Computed values

| Formula | Space group | System | Method | Maximum PF/τ at room temperature [×10¹⁰ W/(m K² s)] | Maximum PF/τ at 600 K [×10¹⁰ W/(m K² s)] | Maximum PF/τ at 900 K [×10¹⁰ W/(m K² s)] |
|---|---|---|---|---|---|---|
| NdB3O6 | C2/c | electrons | HSE | 18 | 30 | 37 |